orthorhombic PbHg2F6 in Cmce / r²SCAN / net magnetic moment: 0.00 μB per formula unit
hexagonal RbAgS in P-6m2 / r²SCAN+rVV10 / net magnetic moment: 0.00 μB per formula unit
cubic Gd2MgO4 in Fd-3m / r²SCAN / net magnetic moment: 0.00 μB per formula unit
tetragonal Mn2Fe5Ga in I4/mmm / optB88-vdW (remark: another spin order may be lower) / net magnetic moment: 9.46 μB per formula unit